DFT results

At the r2SCAN+rVV10 level, SrCa3Se4 (P63mc) shows a net moment m per formula unit of 0.00 Bohr magnetons.
According to HSE06, cubic Pb2ScTaO6 (Fm-3m) has a magnetic moment of 0.00 μB per formula unit.
At the r²SCAN level, intermetallic HfBe12 (I4/mmm) shows a net moment of 0.00 μB/formula unit.
At the PBEsol level, Ni3S4 (Fd-3m) shows a magnetic moment of 0.00 μB per formula unit.